Computed values

With PBEsol, we obtain for LaRu4Sb12 in Im-3 a cell volume V (34 atoms) of 795.9 Å³.

With HSE06, we obtain for cubic perovskite caesium calcium chloride a cell volume V of 161.1 Å³ and a number of atoms in the cell of 5.

Calculations on Zn4Se3Te in Cm with LDA yield a volume of the conventional unit cell of 370.6 Å³ and a number of formula units Z of 2.

With HSE06, we obtain for BaSr3Cu4Sb4 in C2/m, #12 a unit cell volume of 651.3 Å³ and a number of formula units Z of 2.

Calculations on rhombohedral BiAlO3 with PBE yield a conventional cell volume (hexagonal axes, Z = 6) of 340.7 Å³.

With LDA, we obtain for high quartz (silicon(IV) oxide) a unit cell volume (9 atoms) of 120.4 Å³.

With r2SCAN+rVV10, we obtain for cubic elpasolite Cs2KInCl6 a unit cell volume (40 atoms) of 1280 Å³.

With r²SCAN, we obtain for GaB2As3 in P3m1, #156 a unit cell volume (6 atoms) of 99.23 Å³.

Calculations on GdThAu2 in Pmn2_1, #31 with r²SCAN yield a cell volume V of 203.3 Å³, a number of formula units Z of 2 and a volume per atom of 25.41 Å³.

With PBE, we obtain for hcp zinc metal in P6_3/mmc, #194 a unit-cell volume of 27.83 Å³, a number of atoms in the cell of 2 and a volume per atom of 13.92 Å³.

Calculations on TiNbN2 in P6_3/mmc, #194 with PBEsol yield a unit-cell volume of 79.04 Å³ and a number of formula units Z of 2.

With r²SCAN, we obtain for K2GeF2Cl4 in I4/mmm, #139 a unit cell volume of 418.4 Å³, a number of formula units Z of 2 and a volume per atom of 23.24 Å³.